Computed values

| formula | functional | remark | result |
|---|---|---|---|
| Ba₂SnO₄(001) with a RbHoO₂(0001) overlayer | r²SCAN+rVV10 | - | work of separation 0.218 J/m²; shortest distance across 3.22 Å; interface dipole 0.0795 eV |
| AgMg(110) on KCl(001) (rock salt structure) | r²SCAN+rVV10 | this method failed a lab check: a work of adhesion's change between two substrates | work of separation 0.41 J/m²; work of adhesion (at most twice the metal's surface energy) 0.41 J/m²; contact angle 129 degrees |
| P-3m1 La2O2S(0001) on P-3m1 CaMg2N2(0001) | r²SCAN+rVV10 | - | work of separation 0.651 J/m²; shortest distance across 2.14 Å; interface dipole -0.288 eV |
| Cr(100) with a ThP(100) overlayer | r²SCAN+rVV10 | - | work of separation 2.27 J/m²; shortest distance across 2.49 Å; contact potential -0.93 eV |